Simulation summary

When Bi1 O6 Sn1 Ta1 (space group No. 163) is calculated with r²SCAN, the linear pressure coefficient of E_g is -23.9 meV/GPa, the computed ∂E_g/∂(ln V) is 3.29 eV, the computed volume deformation potential of the minimum direct band gap is 3.29 eV and the hydrostatic bulk modulus is 138 GPa.